Task: estimate the r²SCAN+SOC result for n-type conduction in O6 Pd1 Te1 Zn1 (space group P$\bar{3}$1c).
Answer: Seebeck coefficient at 300 K and a carrier concentration of 1e+18 cm⁻³ -680 μV/K, Seebeck coefficient at 300 K and a carrier concentration of 1e+19 cm⁻³ -482 μV/K, Seebeck coefficient at 300 K and a carrier concentration of 1e+20 cm⁻³ -286 μV/K and Seebeck coefficient at 300 K and a carrier concentration of 1e+21 cm⁻³ -110 μV/K

Q: What does r²SCAN+SOC give for hole carriers in B6 C1 Li1 (space group Amm2)?
A: The Seebeck coefficient at 300 K and a carrier concentration of 1e+18 cm⁻³ is 511 μV/K, the Seebeck coefficient at 300 K and a carrier concentration of 1e+19 cm⁻³ is 320 μV/K, the Seebeck coefficient at 300 K and a carrier concentration of 1e+20 cm⁻³ is 152 μV/K and the Seebeck coefficient at 300 K and a carrier concentration of 1e+21 cm⁻³ is 59 μV/K.

Task: estimate the HSE06+SOC result for holes in W3Te2Se4 (space group P-6m2).
Answer: Seebeck coefficient at 300 K and a carrier concentration of 1e+18 cm⁻³ 434 μV/K, Seebeck coefficient at 300 K and a carrier concentration of 1e+19 cm⁻³ 236 μV/K, Seebeck coefficient at 300 K and a carrier concentration of 1e+20 cm⁻³ 58 μV/K and Seebeck coefficient at 300 K and a carrier concentration of 1e+21 cm⁻³ 34 μV/K

Q: What does r²SCAN+SOC give for n-type conduction in tantalum oxide (TaO$_{2}$) (space group I4$_{1}$/a) (remark: The undoped crystal's own electrons and holes change the coefficient by 10 μV/K or more up to 10¹⁹ per cm³ at 600 K and up to 10²⁰ at 900 K, and the second set's often at heavier doping and lower temperature too. Those values hang on the gap, and on giving electrons and holes the same relaxation time. r2SCAN usually makes a gap too narrow. HSE06 gives these bands a gap of 1.07 eV)?
A: The Seebeck coefficient at 300 K and a carrier concentration of 1e+18 cm⁻³ is -488 μV/K, the Seebeck coefficient at 300 K and a carrier concentration of 1e+19 cm⁻³ is -296 μV/K, the Seebeck coefficient at 300 K and a carrier concentration of 1e+20 cm⁻³ is -135 μV/K and the Seebeck coefficient at 300 K and a carrier concentration of 1e+21 cm⁻³ is -51 μV/K.

Task: estimate the HSE06+SOC result for n-type conduction in silver tantalum sulfide (Ag$_{3}$TaS$_{4}$) (space group P$\bar{4}$3m).
Answer: Seebeck coefficient at 300 K and a carrier concentration of 1e+18 cm⁻³ -461 μV/K, Seebeck coefficient at 300 K and a carrier concentration of 1e+19 cm⁻³ -272 μV/K, Seebeck coefficient at 300 K and a carrier concentration of 1e+20 cm⁻³ -150 μV/K and Seebeck coefficient at 300 K and a carrier concentration of 1e+21 cm⁻³ -73 μV/K

Task: estimate the HSE06+SOC result for n-type conduction in orthorhombic BaSi$_{2}$.
Answer: Seebeck coefficient at 300 K and a carrier concentration of 1e+18 cm⁻³ -515 μV/K, Seebeck coefficient at 300 K and a carrier concentration of 1e+19 cm⁻³ -322 μV/K, Seebeck coefficient at 300 K and a carrier concentration of 1e+20 cm⁻³ -165 μV/K and Seebeck coefficient at 300 K and a carrier concentration of 1e+21 cm⁻³ -81 μV/K

Task: estimate the HSE06+SOC result for holes in YAlTiO5 (space group Pbam) (remark: The holes are so heavy that they may hop rather than move in bands, which the calculation assumes).
Answer: Seebeck coefficient at 300 K and a carrier concentration of 1e+18 cm⁻³ 761 μV/K, Seebeck coefficient at 300 K and a carrier concentration of 1e+19 cm⁻³ 563 μV/K, Seebeck coefficient at 300 K and a carrier concentration of 1e+20 cm⁻³ 366 μV/K and Seebeck coefficient at 300 K and a carrier concentration of 1e+21 cm⁻³ 174 μV/K

Task: estimate the r²SCAN+SOC result for hole carriers in niobium oxide (NbO$_{2}$) (space group C2/m) (remark: The undoped crystal's own electrons and holes change the coefficient by 10 μV/K or more up to 10²¹ per cm³ at 300 K, up to 10²¹ at 600 K and up to 10²¹ at 900 K, and the second set's often at heavier doping and lower temperature too. Those values, of which some even have their sign reversed, hang on the overlap, and on giving electrons and holes the same relaxation time. r2SCAN can close a real gap. HSE06 gives these bands a gap of 0.33 eV).
Answer: Seebeck coefficient at 300 K and a carrier concentration of 1e+18 cm⁻³ 1 μV/K, Seebeck coefficient at 300 K and a carrier concentration of 1e+19 cm⁻³ 4 μV/K, Seebeck coefficient at 300 K and a carrier concentration of 1e+20 cm⁻³ 36 μV/K and Seebeck coefficient at 300 K and a carrier concentration of 1e+21 cm⁻³ 104 μV/K

Q: What does r²SCAN+SOC give for hole carriers in clinopyroxene-type LiVO$_{3}$ (remark: The holes are so heavy that they may hop rather than move in bands, which the calculation assumes)?
A: The Seebeck coefficient at 300 K and a carrier concentration of 1e+18 cm⁻³ is 767 μV/K, the Seebeck coefficient at 300 K and a carrier concentration of 1e+19 cm⁻³ is 569 μV/K, the Seebeck coefficient at 300 K and a carrier concentration of 1e+20 cm⁻³ is 371 μV/K and the Seebeck coefficient at 300 K and a carrier concentration of 1e+21 cm⁻³ is 177 μV/K.

Q: What does HSE06+SOC give for hole carriers in strontium lanthanum aluminum oxide (SrLaAlO$_{4}$) (space group I4mm)?
A: The Seebeck coefficient at 300 K and a carrier concentration of 1e+18 cm⁻³ is 693 μV/K, the Seebeck coefficient at 300 K and a carrier concentration of 1e+19 cm⁻³ is 495 μV/K, the Seebeck coefficient at 300 K and a carrier concentration of 1e+20 cm⁻³ is 303 μV/K and the Seebeck coefficient at 300 K and a carrier concentration of 1e+21 cm⁻³ is 136 μV/K.

Q: What does r²SCAN+SOC give for electrons in Cu4HfS4 (space group I-42m)?
A: The Seebeck coefficient at 300 K and a carrier concentration of 1e+18 cm⁻³ is -503 μV/K, the Seebeck coefficient at 300 K and a carrier concentration of 1e+19 cm⁻³ is -308 μV/K, the Seebeck coefficient at 300 K and a carrier concentration of 1e+20 cm⁻³ is -138 μV/K and the Seebeck coefficient at 300 K and a carrier concentration of 1e+21 cm⁻³ is -41 μV/K.

Task: estimate the r²SCAN+SOC result for hole carriers in silver bismuth rhodium oxide (AgBi$_{2}$RhO$_{6}$) (space group R3) (remark: The undoped crystal's own electrons and holes change the coefficient by 10 μV/K or more up to 10¹⁹ per cm³ at 300 K, up to 10²⁰ at 600 K and up to 10²¹ at 900 K, and the second set's often at heavier doping and lower temperature too. Those values, of which some even have their sign reversed, hang on the gap, and on giving electrons and holes the same relaxation time. r2SCAN usually makes a gap too narrow. HSE06 gives these bands a gap of 0.86 eV).
Answer: Seebeck coefficient at 300 K and a carrier concentration of 1e+18 cm⁻³ 53 μV/K, Seebeck coefficient at 300 K and a carrier concentration of 1e+19 cm⁻³ 431 μV/K, Seebeck coefficient at 300 K and a carrier concentration of 1e+20 cm⁻³ 273 μV/K and Seebeck coefficient at 300 K and a carrier concentration of 1e+21 cm⁻³ 112 μV/K

Q: What does HSE06+SOC give for hole carriers in potassium strontium beryllium fluoride (K$_{2}$SrBe$_{2}$F$_{8}$) (space group R$\bar{3}$m) (remark: The holes are so heavy that they may hop rather than move in bands, which the calculation assumes)?
A: The Seebeck coefficient at 300 K and a carrier concentration of 1e+18 cm⁻³ is 805 μV/K, the Seebeck coefficient at 300 K and a carrier concentration of 1e+19 cm⁻³ is 607 μV/K, the Seebeck coefficient at 300 K and a carrier concentration of 1e+20 cm⁻³ is 409 μV/K and the Seebeck coefficient at 300 K and a carrier concentration of 1e+21 cm⁻³ is 218 μV/K.

Task: estimate the r²SCAN+SOC result for hole carriers in pyrite-type MgTe$_{2}$.
Answer: Seebeck coefficient at 300 K and a carrier concentration of 1e+18 cm⁻³ 607 μV/K, Seebeck coefficient at 300 K and a carrier concentration of 1e+19 cm⁻³ 409 μV/K, Seebeck coefficient at 300 K and a carrier concentration of 1e+20 cm⁻³ 215 μV/K and Seebeck coefficient at 300 K and a carrier concentration of 1e+21 cm⁻³ 55 μV/K

Task: estimate the r²SCAN+SOC result for n-type conduction in O4 Y2 (space group C2/m).
Answer: Seebeck coefficient at 300 K and a carrier concentration of 1e+18 cm⁻³ -615 μV/K, Seebeck coefficient at 300 K and a carrier concentration of 1e+19 cm⁻³ -418 μV/K, Seebeck coefficient at 300 K and a carrier concentration of 1e+20 cm⁻³ -237 μV/K and Seebeck coefficient at 300 K and a carrier concentration of 1e+21 cm⁻³ -119 μV/K

Task: estimate the r²SCAN+SOC result for n-type conduction in magnesium gallium tin arsenide (MgGa$_{2}$SnAs$_{4}$) (space group I$\bar{4}$2m).
Answer: Seebeck coefficient at 300 K and a carrier concentration of 1e+18 cm⁻³ -162 μV/K, Seebeck coefficient at 300 K and a carrier concentration of 1e+19 cm⁻³ -53 μV/K and Seebeck coefficient at 300 K and a carrier concentration of 1e+20 cm⁻³ -50 μV/K

Task: estimate the r²SCAN+SOC result for n-type conduction in B2 Bi1 O6 Y1 (space group R$\bar{3}$).
Answer: Seebeck coefficient at 300 K and a carrier concentration of 1e+18 cm⁻³ -661 μV/K, Seebeck coefficient at 300 K and a carrier concentration of 1e+19 cm⁻³ -463 μV/K, Seebeck coefficient at 300 K and a carrier concentration of 1e+20 cm⁻³ -269 μV/K and Seebeck coefficient at 300 K and a carrier concentration of 1e+21 cm⁻³ -104 μV/K

Q: What does r²SCAN+SOC give for n-type conduction in barium copper scandium oxide (Ba$_{2}$CuScO$_{4}$) (space group P4/mmm)?
A: The Seebeck coefficient at 300 K and a carrier concentration of 1e+18 cm⁻³ is -621 μV/K, the Seebeck coefficient at 300 K and a carrier concentration of 1e+19 cm⁻³ is -423 μV/K, the Seebeck coefficient at 300 K and a carrier concentration of 1e+20 cm⁻³ is -231 μV/K and the Seebeck coefficient at 300 K and a carrier concentration of 1e+21 cm⁻³ is -80 μV/K.

Q: What does HSE06+SOC give for hole carriers in magnesium zinc sulfide (Mg$_{3}$ZnS$_{4}$) (space group P$\bar{4}$3m)?
A: The Seebeck coefficient at 300 K and a carrier concentration of 1e+18 cm⁻³ is 652 μV/K, the Seebeck coefficient at 300 K and a carrier concentration of 1e+19 cm⁻³ is 455 μV/K, the Seebeck coefficient at 300 K and a carrier concentration of 1e+20 cm⁻³ is 266 μV/K and the Seebeck coefficient at 300 K and a carrier concentration of 1e+21 cm⁻³ is 112 μV/K.

Q: What does HSE06+SOC give for n-type conduction in C1 Cd1 F1 O3 Rb1 (space group P$\bar{6}$c2)?
A: The Seebeck coefficient at 300 K and a carrier concentration of 1e+18 cm⁻³ is -419 μV/K, the Seebeck coefficient at 300 K and a carrier concentration of 1e+19 cm⁻³ is -227 μV/K and the Seebeck coefficient at 300 K and a carrier concentration of 1e+20 cm⁻³ is -73 μV/K.

Q: What does HSE06+SOC give for n-type conduction in strontium tantalum oxide (SrTa$_{2}$O$_{6}$) (space group P$\bar{3}$1m)?
A: The Seebeck coefficient at 300 K and a carrier concentration of 1e+18 cm⁻³ is -664 μV/K, the Seebeck coefficient at 300 K and a carrier concentration of 1e+19 cm⁻³ is -466 μV/K, the Seebeck coefficient at 300 K and a carrier concentration of 1e+20 cm⁻³ is -274 μV/K and the Seebeck coefficient at 300 K and a carrier concentration of 1e+21 cm⁻³ is -121 μV/K.

Task: estimate the HSE06+SOC result for n-type conduction in Ba2 Bi1 Ca2 O1 P1 (space group I4mm).
Answer: Seebeck coefficient at 300 K and a carrier concentration of 1e+18 cm⁻³ -323 μV/K, Seebeck coefficient at 300 K and a carrier concentration of 1e+19 cm⁻³ -147 μV/K and Seebeck coefficient at 300 K and a carrier concentration of 1e+20 cm⁻³ -48 μV/K

Q: What does r²SCAN+SOC give for hole carriers in potassium strontium chromium oxide (K$_{2}$SrCr$_{2}$O$_{8}$) (space group R$\bar{3}$m)?
A: The Seebeck coefficient at 300 K and a carrier concentration of 1e+18 cm⁻³ is 670 μV/K, the Seebeck coefficient at 300 K and a carrier concentration of 1e+19 cm⁻³ is 472 μV/K, the Seebeck coefficient at 300 K and a carrier concentration of 1e+20 cm⁻³ is 276 μV/K and the Seebeck coefficient at 300 K and a carrier concentration of 1e+21 cm⁻³ is 108 μV/K.

Q: What does HSE06+SOC give for hole carriers in pentahydroborite (CaB$_{2}$O(OH)$_{6}$·2H$_{2}$O) (remark: The holes are so heavy that they may hop rather than move in bands, which the calculation assumes)?
A: The Seebeck coefficient at 300 K and a carrier concentration of 1e+18 cm⁻³ is 736 μV/K, the Seebeck coefficient at 300 K and a carrier concentration of 1e+19 cm⁻³ is 537 μV/K, the Seebeck coefficient at 300 K and a carrier concentration of 1e+20 cm⁻³ is 339 μV/K and the Seebeck coefficient at 300 K and a carrier concentration of 1e+21 cm⁻³ is 138 μV/K.

Q: What does HSE06+SOC give for n-type conduction in thortveitite-type Sc$_{2}$Si$_{2}$O$_{7}$?
A: The Seebeck coefficient at 300 K and a carrier concentration of 1e+18 cm⁻³ is -573 μV/K, the Seebeck coefficient at 300 K and a carrier concentration of 1e+19 cm⁻³ is -376 μV/K, the Seebeck coefficient at 300 K and a carrier concentration of 1e+20 cm⁻³ is -189 μV/K and the Seebeck coefficient at 300 K and a carrier concentration of 1e+21 cm⁻³ is -58 μV/K.

Q: What does HSE06+SOC give for n-type conduction in Ni1 Si1 Te1 (space group Pca2$_{1}$)?
A: The Seebeck coefficient at 300 K and a carrier concentration of 1e+18 cm⁻³ is 36 μV/K, the Seebeck coefficient at 300 K and a carrier concentration of 1e+19 cm⁻³ is 35 μV/K, the Seebeck coefficient at 300 K and a carrier concentration of 1e+20 cm⁻³ is 30 μV/K and the Seebeck coefficient at 300 K and a carrier concentration of 1e+21 cm⁻³ is -19 μV/K.

Task: estimate the HSE06+SOC result for holes in Ba3Ag2S4 (space group C2/m).
Answer: Seebeck coefficient at 300 K and a carrier concentration of 1e+18 cm⁻³ 579 μV/K, Seebeck coefficient at 300 K and a carrier concentration of 1e+19 cm⁻³ 382 μV/K, Seebeck coefficient at 300 K and a carrier concentration of 1e+20 cm⁻³ 198 μV/K and Seebeck coefficient at 300 K and a carrier concentration of 1e+21 cm⁻³ 77 μV/K

Q: What does HSE06+SOC give for hole carriers in Al1 F1 Ge1 Sr1 (space group P4/nmm)?
A: The Seebeck coefficient at 300 K and a carrier concentration of 1e+18 cm⁻³ is 35 μV/K, the Seebeck coefficient at 300 K and a carrier concentration of 1e+19 cm⁻³ is 41 μV/K, the Seebeck coefficient at 300 K and a carrier concentration of 1e+20 cm⁻³ is 82 μV/K and the Seebeck coefficient at 300 K and a carrier concentration of 1e+21 cm⁻³ is 33 μV/K.

Task: estimate the HSE06+SOC result for electrons in hexagonal RbZnF3 (space group P63/mmc).
Answer: Seebeck coefficient at 300 K and a carrier concentration of 1e+18 cm⁻³ -392 μV/K, Seebeck coefficient at 300 K and a carrier concentration of 1e+19 cm⁻³ -200 μV/K and Seebeck coefficient at 300 K and a carrier concentration of 1e+20 cm⁻³ -64 μV/K

Task: estimate the r²SCAN+SOC result for holes in Al2Te5 (space group C2/m) (remark: The undoped crystal's own electrons and holes change the coefficient by 10 μV/K or more up to 10¹⁸ per cm³ at 900 K, and the second set's often at heavier doping and lower temperature too. Those values hang on the gap, and on giving electrons and holes the same relaxation time. r2SCAN usually makes a gap too narrow. HSE06 gives these bands a gap of 1.38 eV).
Answer: Seebeck coefficient at 300 K and a carrier concentration of 1e+18 cm⁻³ 552 μV/K, Seebeck coefficient at 300 K and a carrier concentration of 1e+19 cm⁻³ 355 μV/K, Seebeck coefficient at 300 K and a carrier concentration of 1e+20 cm⁻³ 172 μV/K and Seebeck coefficient at 300 K and a carrier concentration of 1e+21 cm⁻³ 54 μV/K

Q: What does r²SCAN+SOC give for n-type conduction in calcium indium sulfide (CaIn$_{2}$S$_{4}$) (space group Cccm)?
A: The Seebeck coefficient at 300 K and a carrier concentration of 1e+18 cm⁻³ is -528 μV/K, the Seebeck coefficient at 300 K and a carrier concentration of 1e+19 cm⁻³ is -341 μV/K, the Seebeck coefficient at 300 K and a carrier concentration of 1e+20 cm⁻³ is -182 μV/K and the Seebeck coefficient at 300 K and a carrier concentration of 1e+21 cm⁻³ is -48 μV/K.

Q: What does r²SCAN+SOC give for holes in Sn5TeS4 (space group C2/m) (remark: The undoped crystal's own electrons and holes change the coefficient by 10 μV/K or more up to 10¹⁹ per cm³ at 300 K, up to 10¹⁹ at 600 K and up to 10²⁰ at 900 K, and the second set's often at heavier doping and lower temperature too. Those values hang on the gap, and on giving electrons and holes the same relaxation time. r2SCAN can close a real gap. HSE06 gives these bands no gap)?
A: The Seebeck coefficient at 300 K and a carrier concentration of 1e+19 cm⁻³ is 128 μV/K and the Seebeck coefficient at 300 K and a carrier concentration of 1e+20 cm⁻³ is 53 μV/K.